Computed values

| Formula | Space group | Theory | Remark | Result |
|---|---|---|---|---|
| Al6P3SbAs2 | C2 | PBE | - | unit-cell volume (Z = 2) 554.8 Å³ |
| Cd2SnO4 | Pbam | HSE06 | - | unit cell volume (14 atoms) 177.2 Å³ |
| alpha-cesium chloride | - | PBEsol | - | unit cell volume (2 atoms) 67.08 Å³ |
| InGa2AlAs4 | Pm | PBE | - | volume of the unit cell (8 atoms) 200.7 Å³ |
| Sc3NiIn2 | P4/mmm | PET-OMat-S (machine-learned potential) | - | cell volume V 121.9 Å³; number of formula units Z 1 |
| ordered CaNiSi0.75Ge0.25 | R3 | MACE-MPA-0 (machine-learned potential) | - | cell volume (hexagonal axes, 36 atoms) 710.2 Å³; volume per atom 19.73 Å³ |
| Fe4CoRh | F-43m | SevenNet-l3i5 (machine-learned potential) | - | conventional cell volume (24 atoms) 288.7 Å³ |
| Ti5Cu2Ni | I4/mmm | r2SCAN+rVV10 | - | unit cell volume 230.2 Å³; number of atoms in the cell 16 |
| BaHg2P2 | P-3m1 | r2SCAN | - | unit-cell volume 129.4 Å³; number of atoms in the cell 5 |
| ThMn12-type Be12Ti | - | PBE | - | cell volume V 220.1 Å³; number of formula units Z 2 |
| MnAl2SiO6 | C2 | r2SCAN+U | - | cell volume V 402.4 Å³; number of formula units Z 4 |
| Nb5Ge3 | P63/mcm | r2SCAN+rVV10 | - | unit-cell volume (Z = 2) 268.6 Å³ |
| ordered BaZr0.5Ti0.5O3 | P4mm | PBE+U | - | unit cell volume 143.2 Å³; number of atoms in the cell 10 |
| BaSb2 | P2_1/m | r2SCAN+rVV10 | - | unit cell volume (Z = 6) 635.0 Å³ |
| xifengite (Fe5Si3) | - | r2SCAN | - | cell volume V 182.2 Å³; number of atoms in the cell 16 |
| CdCuP | P6_3/mmc | PBEsol | - | cell volume 99.07 Å³; number of formula units Z 2; volume per atom 16.51 Å³ |
| LuTiSi2O7 | C2/c | r2SCAN | - | conventional cell volume (Z = 4) 520.9 Å³; volume per atom 11.84 Å³ |
| NaH | P63/mmc | r2SCAN | - | volume of the conventional unit cell 55.80 Å³; number of atoms in the cell 4 |
| In4SbP3 | P-43m | SCAN | - | cell volume 221.1 Å³; number of formula units Z 1; volume per atom 27.63 Å³ |
| Ba2CrReO6 | Fm-3m | MACE-MPA-0 (machine-learned potential) | - | cell volume V 538.8 Å³; number of formula units Z 4 |
| orthorhombic antimony sulfide | - | HSE06+D3(BJ) | - | volume of the conventional unit cell 459.3 Å³; number of atoms in the cell 20 |
| Li3Fe2PdF12 | Cmm2 | r2SCAN+U | - | unit cell volume (Z = 4) 799.9 Å³ |
| Cu2Ge2Te3 | R-3m | r2SCAN+rVV10 | - | conventional cell volume (hexagonal axes) 482.4 Å³; number of atoms in the cell 21; volume per atom 22.97 Å³ |
| MgPbSe2 | C2/m | HSE06 | - | volume of the conventional unit cell 603.6 Å³; number of formula units Z 6 |
| KLi2AsS4 | I-42m | HSE06 | - | unit cell volume 361.5 Å³; number of formula units Z 2 |
| Ga5Si | P-62m | AM05 | - | volume of the unit cell 102.4 Å³; number of formula units Z 1 |
| Sb2Te3 | R-3m | rev-vdW-DF2 | - | unit cell volume (hexagonal axes) 956.9 Å³; number of formula units Z 6; volume per atom 31.90 Å³ |
| anti-ThCr2Si2-type Gd2BiO2 | - | r2SCAN+rVV10 | - | cell volume 205.1 Å³; number of atoms in the cell 10 |
| Pb2HfZrO6 | Pmm2 | r2SCAN | - | volume of the conventional unit cell (10 atoms) 144.6 Å³ |
| Ca26MnO27 | Fm-3m | r2SCAN0 | - | unit cell volume (Z = 4) 2922 Å³; volume per atom 13.53 Å³ |
| ordered Hf0.8Zr0.2N | I4/mmm | LDA | - | unit cell volume 224.4 Å³; number of atoms in the cell 20 |
| In3Se | Imm2 | PBEsol | doubtful: it relaxed to a cell whose proportions differ from the given one's by over 8% | unit-cell volume 207.7 Å³; number of formula units Z 2 |